Calculated properties

formula  symmetry  method  result
AgAu2Bi  No. 123  r²SCAN  imaginary part of the interband dielectric function at 3 eV 16; imaginary part of the interband dielectric function at 5 eV 5.3
ZrCr3Ge2  P63/mmc  r²SCAN  imaginary part of the interband dielectric function at 3 eV 17; imaginary part of the interband dielectric function at 5 eV 10
Mg3PtAl3Sn2  P-62m  r²SCAN  imaginary part of the interband dielectric function at 3 eV 24; imaginary part of the interband dielectric function at 5 eV 6.0
CaPtZnGa2  No. 44  r²SCAN  imaginary part of the interband dielectric function at 0.5 eV 47; imaginary part of the interband dielectric function at 0.75 eV 27; imaginary part of the interband dielectric function at 1 eV 28; imaginary part of the interband dielectric function at 1.25 eV 30; imaginary part of the interband dielectric function at 1.5 eV 27; imaginary part of the interband dielectric function at 2 eV 20
YRuSn2  Cmcm  r²SCAN  imaginary part of the interband dielectric function at 0.5 eV 33; imaginary part of the interband dielectric function at 0.75 eV 30; imaginary part of the interband dielectric function at 1 eV 16; imaginary part of the interband dielectric function at 1.25 eV 16; imaginary part of the interband dielectric function at 1.5 eV 22; imaginary part of the interband dielectric function at 2 eV 16
Y2Ir5Ga4  No. 69  r²SCAN  imaginary part of the interband dielectric function at 0.5 eV 78; imaginary part of the interband dielectric function at 0.75 eV 72; imaginary part of the interband dielectric function at 1 eV 36; imaginary part of the interband dielectric function at 1.25 eV 26; imaginary part of the interband dielectric function at 1.5 eV 19; imaginary part of the interband dielectric function at 2 eV 16
Sr2Ag3GaAl4  P-4m2  r²SCAN  imaginary part of the interband dielectric function at 0.5 eV 99; imaginary part of the interband dielectric function at 0.75 eV 43; imaginary part of the interband dielectric function at 1 eV 22; imaginary part of the interband dielectric function at 1.25 eV 17; imaginary part of the interband dielectric function at 1.5 eV 17; imaginary part of the interband dielectric function at 2 eV 20
Ca2Cu15Ag2  No. 166  r²SCAN  imaginary part of the interband dielectric function at 3 eV 8.3; imaginary part of the interband dielectric function at 5 eV 4.3
Sr2Pd6SnAs  No. 166  r²SCAN  imaginary part of the interband dielectric function at 0.5 eV 50; imaginary part of the interband dielectric function at 0.75 eV 37; imaginary part of the interband dielectric function at 1 eV 23; imaginary part of the interband dielectric function at 1.25 eV 14; imaginary part of the interband dielectric function at 1.5 eV 15; imaginary part of the interband dielectric function at 2 eV 16
TiNiAu  No. 107  r²SCAN  imaginary part of the interband dielectric function at 3 eV 27; imaginary part of the interband dielectric function at 5 eV 7.2
Cu3Ag2Zn4  No. 12  r²SCAN  imaginary part of the interband dielectric function at 0.5 eV 38; imaginary part of the interband dielectric function at 0.75 eV 9.7; imaginary part of the interband dielectric function at 1 eV 4.3; imaginary part of the interband dielectric function at 1.25 eV 2.5; imaginary part of the interband dielectric function at 1.5 eV 1.8; imaginary part of the interband dielectric function at 2 eV 5.1
Ti3Ni2Au3  No. 189  r²SCAN  imaginary part of the interband dielectric function at 3 eV 18; imaginary part of the interband dielectric function at 5 eV 6.1
ScRhIrSi2  No. 119  r²SCAN  imaginary part of the interband dielectric function at 3 eV 11; imaginary part of the interband dielectric function at 5 eV 9.0
SnP2  Cmmm  r²SCAN  imaginary part of the interband dielectric function at 3 eV 10; imaginary part of the interband dielectric function at 5 eV 11
NbRu2Pd  No. 123  r²SCAN  imaginary part of the interband dielectric function at 0.5 eV 63; imaginary part of the interband dielectric function at 0.75 eV 40; imaginary part of the interband dielectric function at 1 eV 41; imaginary part of the interband dielectric function at 1.25 eV 35; imaginary part of the interband dielectric function at 1.5 eV 45; imaginary part of the interband dielectric function at 2 eV 47
MgZr5Rh6  No. 71  r²SCAN  imaginary part of the interband dielectric function at 0.5 eV 89; imaginary part of the interband dielectric function at 0.75 eV 41; imaginary part of the interband dielectric function at 1 eV 23; imaginary part of the interband dielectric function at 1.25 eV 20; imaginary part of the interband dielectric function at 1.5 eV 17; imaginary part of the interband dielectric function at 2 eV 11